Computed values

formula  symmetry  theory  remark  result
Na<sub>2</sub>ZnSnSeS<sub>3</sub>  Cm, monoclinic  r²SCAN  -  cell volume 410.3 Å³; number of formula units Z 2; volume per atom 25.64 Å³
FePt3  I4/mmm  HSE06  doubtful  cell volume 118.1 Å³; number of atoms in the cell 8